1. EuSb2O4I (space group P4/mmm): HSE volume of the unit cell (8 atoms) 140.1 Å³
2. YCuNiS4 (space group Fmmm): r2SCAN+rVV10 unit cell volume 1037 Å³, number of atoms in the cell 56
3. Ni7Al3 (space group C2/m): MACE-MPA-0 (machine-learned potential) unit cell volume 228.6 Å³, number of atoms in the cell 20, volume per atom 11.43 Å³
4. barium orthogermanate (space group I4/mmm): r2SCAN0 unit cell volume (Z = 2) 203.7 Å³
5. LiCdInTeSe2 (space group P1): MACE-MPA-0 (machine-learned potential) unit cell volume 359.6 Å³, number of formula units Z 2, volume per atom 29.97 Å³
6. Sr5CaAg4In2 (space group C2/m): PET-OMat-S (machine-learned potential) volume of the conventional unit cell 738.7 Å³, number of formula units Z 2, volume per atom 30.78 Å³
7. scotlandite (lead sulfite): GGA-PBEsol conventional cell volume 144.6 Å³, number of atoms in the cell 10
8. FePt3 (space group P4/mmm): r²SCAN cell volume (4 atoms) 58.60 Å³
9. sodium hexafluoroarsenate (space group Fm-3m): r²SCAN volume of the conventional unit cell (32 atoms) 513.9 Å³, volume per atom 16.06 Å³
10. CuSn4 (space group P4/nbm): PET-OMat-S (machine-learned potential) volume of the conventional unit cell 244.9 Å³, number of formula units Z 2
11. Mo4GaGe (space group P4/mmm): r²SCAN unit cell volume 91.14 Å³, number of formula units Z 1
12. ZnV2P4O14 (space group P-1): PBEsol+U cell volume (21 atoms) 239.3 Å³
13. Hf3ZrS5Se3 (space group Cm): r2SCAN+D3(BJ) unit cell volume 567.0 Å³, number of formula units Z 2
14. CsCl-type RhIn (space group Pm-3m): GGA-PBE volume of the unit cell 34.28 Å³, number of atoms in the cell 2
15. NaBaLaWO6 (space group F-43m): BLYP unit cell volume (Z = 4) 658.9 Å³
16. SrTi3Bi4 (space group Fmmm): r2SCAN+rVV10 unit cell volume (64 atoms) 1596 Å³, volume per atom 24.94 Å³
17. GeC2Si5 (space group Amm2): GGA-PBEsol unit-cell volume (16 atoms) 236.3 Å³, volume per atom 14.77 Å³
18. PbAl2ZrO6 (space group R32): MACE-MPA-0+D3(BJ) (machine-learned potential) volume of the unit cell (hexagonal axes) 319.5 Å³, number of formula units Z 3, volume per atom 10.65 Å³
19. Tl2PbGeTe4 (space group I-42m): r2SCAN+rVV10 unit cell volume (Z = 2) 529.8 Å³
20. TaNb3 (space group P2/m): PET-MAD-S 1.6 (machine-learned potential) unit cell volume 72.93 Å³, number of formula units Z 1
21. Sc7Cu2Te2 (space group Imm2): r²SCAN unit cell volume 486.2 Å³, number of atoms in the cell 22
22. HfGeSi2Se8 (space group P3m1): MACE-MPA-0 (machine-learned potential) cell volume V (Z = 1) 623.7 Å³
23. KYbSiS4 (space group P21): r²SCAN cell volume 345.2 Å³, number of formula units Z 2
24. RbSnBr3 (space group R-3c): GGA-PBEsol cell volume (hexagonal axes) 1102 Å³, number of atoms in the cell 30
25. tetragonal zinc fluoride: GGA-PBEsol (remark: doubtful) volume of the conventional unit cell (6 atoms) 69.96 Å³
26. Ga3AlPAs3 (space group P3m1): r2SCAN+D4 unit-cell volume 175.1 Å³, number of formula units Z 1
27. Ba2Ca3O5 (space group C2/m): r²SCAN volume of the conventional unit cell 663.6 Å³, number of formula units Z 4
28. BiF3 (space group Cmcm): r²SCAN cell volume 217.7 Å³, number of atoms in the cell 16
29. AlInSb2 (space group P-4m2): PET-OMAD-S (machine-learned potential) volume of the unit cell 126.9 Å³, number of formula units Z 1
30. Pt2Ge2TeS (space group P21): GAM volume of the conventional unit cell 246.4 Å³, number of atoms in the cell 12, volume per atom 20.53 Å³
31. spinel MnRh2O4: r2SCAN+U unit cell volume (Z = 8) 643.4 Å³, volume per atom 11.49 Å³
32. W3O8 (space group Cmmm): GGA-PBE unit cell volume (Z = 2) 258.4 Å³, volume per atom 11.74 Å³